| formula | symmetry | system | functional | remark | result |
|---|---|---|---|---|---|
| yttrium iridium germanide YIrGe | P$\bar{6}$2m, No. 189 | - | r2SCAN meta-GGA | - | wavelength (dip in reflectance) 540 nm; reflectance (dip in reflectance) 38 % |
| SiAsS | P$\bar{1}$, No. 2 | - | r²SCAN+rVV10 | - | isochoric specific heat at 298 K 0.473 J/(g K) |
| calcite CaCO$_{3}$ | - | - | r2SCAN meta-GGA | - | field gradient Vzz (O) 12.2 ×10²¹ V/m²; field gradient's asymmetry (O) 0.95; quadrupole coupling size (O) 7.55 MHz; highest NQR line (O) 2.02 MHz |
| tin replacing silicon at the interface between MoSi$_{2}$(110) and Si(111) | - | 0.49×10¹⁴ atoms/cm² | r2SCAN meta-GGA | a nearly equal site gives another shift; the contact is strongly strained; an idealized interface; this method failed its lab check | segregation energy (from the interior of Si) -0.34 eV; segregation energy (from the interior of MoSi2) -2.19 eV |
| CsH3Se2O8 | P21/c | - | r2SCAN meta-GGA | - | elastic constant (C46) -0.7 GPa |
| intermetallic Sr$_{3}$Pd$_{7}$In$_{2}$ | R$\bar{3}$m, No. 166 | - | r2SCAN meta-GGA | - | states at the Fermi level 0.40 per eV per atom |
| iridium fluoride IrF$_{4}$ | P2$_{1}$/c, No. 14 | - | r²SCAN+rVV10 shifted to the HSE06 gap | - | calculated onset above band gap 0.00 eV; onset of direct absorption at 10 per μm 2.05 eV; efficiency of an ideal solar cell 0.5 μm thick by direct absorption 16.7 % |
| intermetallic Zr$_{2}$TiCo$_{3}$ | Imma, No. 74 | - | r2SCAN meta-GGA | - | mean Bader basin volume (Zr) 14.1 Å³; mean Bader basin volume (Ti) 10.6 Å³; mean Bader basin volume (Co) 18.0 Å³ |
| ScMn2GeC | Cmcm | - | r2SCAN meta-GGA | - | nearest neighbours (Mn–C) 1.85 Å; nearest neighbours (Mn–Ge) 2.41 Å; nearest neighbours (Sc–C) 2.45 Å |
| Sr3In | P4/mmm | - | r2SCAN meta-GGA | - | elastic constant (C11) 34.3 GPa; elastic constant (C12) 7.8 GPa; elastic constant (C13) 13.3 GPa; elastic constant (C33) 24.8 GPa; elastic constant (C44) 14.7 GPa; elastic constant (C66) 12.8 GPa |
| intermetallic SrAuZn$_{2}$Ga | I4mm, No. 107 | - | HSE06 hybrid DFT | - | density of states within about 0.2 eV of the Fermi level 0.428 states/eV per atom |
| titanium iron silicide Ti$_{8}$FeSi$_{2}$ | Immm, No. 71 | - | r2SCAN meta-GGA | - | largest spin moment within a sphere 0.64 μB |
| (N2O)(CF4)2(PF5)5 | Cm | - | r²SCAN+rVV10 | - | bulk modulus 10 GPa |
| intermetallic MgIrZn$_{4}$ | P6/mmm, No. 191 | - | r2SCAN meta-GGA | - | states at Fermi level with spin-orbit coupling 0.22 per eV per atom; cohesive energy with spin-orbit coupling 2.57 eV/atom |
| intermetallic TmCr$_{4}$Al$_{8}$ | I4/mmm, No. 139 | - | r2SCAN meta-GGA | - | volume 16.1 Å³ per atom |
| C$_{2}$H$_{7}$O$_{2}$N$_{3}$ | P$\bar{1}$, No. 2 | - | r²SCAN+rVV10 | - | distance to the next valence band 0.18 eV |
| Cl | Cmce, No. 64 | - | GLLB-SC | - | mean electron effective mass 2.80 electron masses |
| manganese rhodium tin oxide MnRhSnO$_{6}$ | P4$_{2}$nm, No. 102 | - | r²SCAN+U | - | net magnetic moment 0.22 μB per atom |
| SnGeMoO$_{6}$ | P4$_{2}$nm, No. 102 | - | r2SCAN meta-GGA | - | vibrational free energy (50 K) 73 meV/atom; vibrational free energy (100 K) 72 meV/atom; vibrational free energy (200 K) 66 meV/atom; vibrational free energy (298 K) 52 meV/atom; vibrational free energy (600 K) -23 meV/atom; vibrational free energy (1000 K) -179 meV/atom |
| tetragonal Cu$_{2}$ZnGeSe$_{4}$(001) contacted by full-Heusler Co$_{2}$MnAl(100) | - | - | r²SCAN+rVV10 with HSE06 band edges | this method failed a lab check: a barrier's change between two metals on one substrate | electron barrier 0.38 eV; hole barrier 0.41 eV |
| largely disordered NiTl on amorphous HfO2 | - | - | r2SCAN meta-GGA | a learned potential made the glass | work function of the parted electrode 3.859 eV; unrelaxed work of separation 0.655 J/m² |
| topaz (Al$_{2}$SiO$_{4}$F$_{2}$) | - | temp. 600 K | r2SCAN meta-GGA | - | lattice thermal conductivity 11 W/(m K); isotopically pure lattice thermal conductivity 11 W/(m K); lattice thermal conductivity in 100 nm grains 8.0 W/(m K); lattice thermal diffusivity 2.9 mm²/s; isochoric heat capacity 3.79 MJ/(m³ K); heat capacity weighted anharmonic linewidth percent of frequency 1.6 |
| barium gallium germanide BaGa$_{2}$Ge$_{2}$ | P$\bar{3}$m1, No. 164 | - | r2SCAN meta-GGA | - | states at the Fermi level per eV per atom of its element (Ba 5d) 0.11; states at the Fermi level per eV per atom of its element (Ga 4s) 0.049; states at the Fermi level per eV per atom of its element (Ga 4p) 0.061; states at the Fermi level per eV per atom of its element (Ge 4s) 0.015; states at the Fermi level per eV per atom of its element (Ge 4p) 0.18 |
| Ba$_{4}$In$_{2}$Se$_{2}$S$_{5}$ | P4/mbm, No. 127 | temp. 600 K | r²SCAN+rVV10 | - | lattice thermal conductivity 0.74 W/(m K); isotopically pure lattice thermal conductivity 0.74 W/(m K); lattice thermal conductivity in 100 nm grains 0.64 W/(m K); lattice thermal diffusivity 0.51 mm²/s; isochoric heat capacity 1.44 MJ/(m³ K); heat capacity weighted anharmonic linewidth percent of frequency 5.2 |